Computed values

According to HSE06, CoSbTe [P2/m, no. 10] has a magnitude of the largest Co magnetic moment within atomic spheres of 1.06 μ_B.

According to r²SCAN, ScGeO [P4/nmm] has a magnetization M of 0.00 μ_B/atom.